Calculated properties

F6 Rb1 Ta1 [R-3] / r2SCAN meta-GGA / cohesive energy with spin-orbit coupling 5.21 eV/atom
Mg2 O7 Ta2 [P-1] / r2SCAN meta-GGA / cohesive energy with spin-orbit coupling 6.56 eV/atom
Cu2 Ir1 O6 Zn1 [R3] / r2SCAN meta-GGA / cohesive energy with spin-orbit coupling 4.15 eV/atom
Ir3 Mg1 O24 S6 [R3] / r2SCAN meta-GGA / cohesive energy with spin-orbit coupling 4.44 eV/atom
F1 Nb1 O7 Ta2 [Cmmm] / r2SCAN meta-GGA / cohesive energy with spin-orbit coupling 6.91 eV/atom
Ca2 N4 Os1 [P2<sub>1</sub>] / r2SCAN meta-GGA / cohesive energy with spin-orbit coupling 5.06 eV/atom
Ta9O21(PO4) [I-4] / r2SCAN meta-GGA / cohesive energy with spin-orbit coupling 7.10 eV/atom
Li1 O8 Sc1 W2 [C2/c] / r2SCAN meta-GGA / cohesive energy with spin-orbit coupling 6.33 eV/atom
TaCoIrAl [F-43m] / r2SCAN meta-GGA / cohesive energy with spin-orbit coupling 6.25 eV/atom
La3TaN4 [Pmn21] / r2SCAN meta-GGA / cohesive energy with spin-orbit coupling 6.25 eV/atom
K3IrO5 [P3121] / r2SCAN meta-GGA / cohesive energy with spin-orbit coupling 3.90 eV/atom
B1 La1 O6 W1 [P2<sub>1</sub>] / r2SCAN meta-GGA / cohesive energy with spin-orbit coupling 6.76 eV/atom
Ca2 Hf1 N4 Ti1 [P2/m] / r2SCAN meta-GGA / cohesive energy with spin-orbit coupling 5.94 eV/atom
Ca2 Mg1 O6 W1 [P2<sub>1</sub>/c] / r2SCAN meta-GGA / cohesive energy with spin-orbit coupling 6.06 eV/atom
H2 Hf1 O6 P2 [P-3] / r2SCAN+rVV10 / cohesive energy with spin-orbit coupling 5.56 eV/atom
Hf4 La8 Mg1 O20 [Pm] / r2SCAN meta-GGA / cohesive energy with spin-orbit coupling 7.04 eV/atom